DFT results

According to DFT (PBEsol), rhombohedral Ni9Y2Mg in R3m, no. 160 has a c13 of 96.47 GPa, a c33 of 266.1 GPa, a c44 of 64.94 GPa, a largest local spin magnetic moment μ_spin of 0.217 μB, an isotropic Poisson ratio (VRH) of 0.308 and a longitudinal acoustic velocity (polycrystalline average) of 5.644 km/s. According to DFT (r2SCAN), tetragonal LiNi8 in I4/mmm, no. 139 has a c13 of 137.9 GPa, a c33 of 249.1 GPa, a c44 of 129.2 GPa, a largest local spin magnetic moment μ_spin of 0.742 μB, an isotropic Poisson ratio (VRH) of 0.280 and a longitudinal acoustic velocity (polycrystalline average) of 5.944 km/s. At the DFT (PBEsol) level, MgCdZn2O4 in P3m1 shows a c13 of 97.43 GPa, a c33 of 192.2 GPa, a c44 of 24.87 GPa, an isotropic Poisson ratio (VRH) of 0.383, a longitudinal acoustic velocity (polycrystalline average) of 5.548 km/s and a transverse acoustic velocity vT in polycrystalline form of 2.416 km/s. According to DFT (PBEsol), SrNiCuSi in R3m has a c13 of 26.71 GPa, a c33 of 118.4 GPa, a c44 of 16.84 GPa, an intraband plasma frequency ωp (isotropic average) of 5.062 eV, an ωp (basal plane) of 6.030 eV and a directionally averaged resistivity–mean free path product of 13.30 10⁻¹⁶ Ω m². According to DFT (PBEsol), trigonal Zn4STe3 in P3m1, no. 156 has a c13 of 31.38 GPa, a c33 of 108.1 GPa, a c44 of 20.44 GPa, an isotropic Poisson ratio (VRH) of 0.304, a longitudinal acoustic velocity (polycrystalline average) of 3.985 km/s and a transverse acoustic velocity vT in polycrystalline form of 2.115 km/s. At the DFT (PBEsol) level, MgFePd6 in P4/mmm shows a c13 of 150.0 GPa, a c33 of 218.1 GPa, a c44 of 91.10 GPa, a largest local spin magnetic moment μ_spin of 3.177 μB, a MCA energy (positive for easy-axis anisotropy) of 0.000 meV atom⁻¹ and a magneto-crystalline anisotropy energy (MAE) per volume (positive values favour an easy axis) of 0.000 MJ/m³. At the DFT (PBEsol) level, tetragonal InSc4N5 in I4/m, no. 87 shows a c13 of 120.6 GPa, a c33 of 377.1 GPa, a c44 of 154.9 GPa, an isotropic Poisson ratio (VRH) of 0.218, a longitudinal acoustic velocity (polycrystalline average) of 8.628 km/s and a transverse acoustic velocity vT in polycrystalline form of 5.179 km/s. According to DFT (PBEsol), HfTi2Pt4Bi4 in I-42m has a c13 of 96.22 GPa, a c33 of 146.2 GPa, a c44 of 41.99 GPa, an isotropic Poisson ratio (VRH) of 0.352, a longitudinal acoustic velocity (polycrystalline average) of 3.671 km/s and a transverse acoustic velocity vT in polycrystalline form of 1.753 km/s. According to DFT (PBEsol), BaSrSe2O6 in R-3 has a c13 of 38.72 GPa, a c33 of 43.55 GPa, a c44 of 22.44 GPa, an isotropic Poisson ratio (VRH) of 0.315, a longitudinal acoustic velocity (polycrystalline average) of 4.133 km/s and a transverse acoustic velocity vT in polycrystalline form of 2.148 km/s.